Computed values

TlTaOBr4 (space group C2); r²SCAN+rVV10; distance to the convex hull 0.0 meV/atom; E_coh 4.25 eV atom⁻¹; mass per unit volume 6.38 g cm⁻³; formation energy per atom including spin-orbit coupling -1.445 eV atom⁻¹
Sn2Mg5Ba (space group P4/mmm); DFT-r2SCAN; E_f -0.25 eV atom⁻¹